{"formula": "Mn2MgO3", "sg": "C2/m, No. 12", "xc": "DFT-PBEsol", "formation energy [eV per atom]": -1.73}
{"formula": "AlNi6Mn", "sg": "P4/mmm, No. 123", "xc": "DFT-r2SCAN", "log moment slope with log volume": 0.74, "hydrostatic bulk modulus [GPa]": 192}